First-principles data

r2SCAN gives InGaPSb (Cm, monoclinic) a unit cell volume of 434.1 Å³ and a number of formula units Z of 4.
PBE predicts that TbFe4As2 (P42/mnm) has a unit-cell volume (Z = 2) of 202.7 Å³.